Computed values

r2SCAN predicts that Br₂Pb₃Te₂ (No. 12) (-0.75% (001) biaxial strain) has a longest Pb bond length in the first coordination shell of 3.338 Å and a strain perpendicular to the (001) plane of 0.265 %.